DFT results

crystal; space group; method; remark; result
AgCa₃; P6̄m2; BEEF-vdW; -; unit cell volume (4 atoms) 147.9 Å³
GaPtHf; P6₃/mmc; BEEF-vdW; -; unit cell volume (Z = 2) 103.4 Å³
AlCoRhMn; P4̄3m; DFT-LDA; -; unit cell volume (Z = 4) 191.4 Å³
PtLa₂Sb₂; I4̄2d; r2SCAN+rVV10; -; unit cell volume (Z = 4) 595.6 Å³
CoSe; P6₃/mmc; CHGNet 0.3.0 (machine-learned potential); doubtful: it relaxed to a cell whose proportions differ from the given one's by over 8%; unit cell volume (4 atoms) 57.01 Å³
AgPtMo₅Nb; Pmm2; r2SCAN+SOC; -; "unit cell volume 127.4 Å³; number of atoms in the cell 8"
GeO₂; Ibam; MACE-MPA-0 (machine-learned potential); -; "unit cell volume 557.4 Å³; number of formula units Z 12; volume per atom 15.48 Å³"
GaSbO₄; P2₁/c; DFT-LDA; -; "unit cell volume 130.4 Å³; number of formula units Z 2; volume per atom 10.87 Å³"
BiNa; P4/mmm; DFT (PBE); -; unit cell volume (Z = 1) 59.04 Å³
SnCoO₃; R3̄; DFT (PBE); not the ground state; "unit cell volume (hexagonal axes) 356.2 Å³; number of formula units Z 6"
shandite Pb₂Ni₃S₂; -; r2SCAN meta-GGA; -; "unit cell volume (hexagonal axes) 375.3 Å³; number of atoms in the cell 21; volume per atom 17.87 Å³"
AuKBaF₆; C2; HSE03; -; unit cell volume (18 atoms) 356.6 Å³
ordered Si₀.₅Sn₀.₅; P4₁22; MS2; -; "unit cell volume 213.3 Å³; number of atoms in the cell 8; volume per atom 26.66 Å³"
ZnGeN₂; R3̄m; DFT (PBEsol); -; unit cell volume (hexagonal axes, 12 atoms) 113.8 Å³
InAg₃Ba; I4mm; vdW-DF3-opt2; -; "unit cell volume 259.3 Å³; number of formula units Z 2"
PdCo₂Ni; P3m1; EAM (force field); -; "unit cell volume 48.93 Å³; number of formula units Z 1; volume per atom 12.23 Å³"
TiZr₂Mg₃N₆; C2/m; DFT (PBEsol); -; unit cell volume (Z = 2) 259.0 Å³
CdLaY; Cmcm; PET-MAD-S 1.6 (machine-learned potential); -; "unit cell volume 362.7 Å³; number of formula units Z 4"
La₄SbO₄Cl; Cmmm; r2SCAN meta-GGA; -; "unit cell volume (20 atoms) 437.4 Å³; volume per atom 21.87 Å³"
SiSSe; Ima2; PBEsol+D3; -; "unit cell volume (12 atoms) 296.0 Å³; volume per atom 24.67 Å³"
PbSO; P2₁2₁2; rVV10; -; "unit cell volume 263.6 Å³; number of formula units Z 4; volume per atom 21.97 Å³"
In8Se3S; Cm; r2SCAN meta-GGA; -; "unit cell volume 631.3 Å³; number of formula units Z 2"
WSTe; R3m; DFT-LDA; -; unit cell volume (hexagonal axes, Z = 3) 183.3 Å³
TiHf₂C₃; I4/mmm; DFT (PBE); -; "unit cell volume 142.2 Å³; number of atoms in the cell 12"
Zr₄SiGe; Imma; PET-OMat-S (machine-learned potential); -; "unit cell volume 480.0 Å³; number of formula units Z 4; volume per atom 20.00 Å³"
MgH₆F₈; P3̄; r2SCAN+rVV10; -; "unit cell volume (Z = 1) 144.5 Å³; volume per atom 9.630 Å³"
NiF₃; Pm3̄m; r2SCAN+rVV10; -; unit cell volume (Z = 1) 50.13 Å³
LuSbO₄; I4₁/a; r2SCAN meta-GGA; -; unit cell volume (24 atoms) 290.2 Å³
RhLiNaO₃; C2/m; r2SCAN meta-GGA; -; "unit cell volume 241.7 Å³; number of formula units Z 4; volume per atom 10.07 Å³"
roquesite (InCuS₂); -; r2SCAN meta-GGA; -; unit cell volume (16 atoms) 338.9 Å³
Pt₈Zr; I4/mmm; DFT (PBEsol); -; "unit cell volume 277.5 Å³; number of atoms in the cell 18; volume per atom 15.42 Å³"
K3MgCdBiO6; C2; HSEsol; -; "unit cell volume (24 atoms) 336.1 Å³; volume per atom 14.00 Å³"